DFT results

Compound, Space group, Method, Electronic band gap at the r2SCAN+SOC level [eV]
KNaC₂, Pnma, r2SCAN+SOC, 4.45
KAg₂PSeS₃, Cm, r2SCAN+SOC, 1.38
CsK₂TaTe₄, I-42m, r2SCAN+SOC, 1.38
Sr2HfS4, Pbam, r2SCAN+SOC, 1.82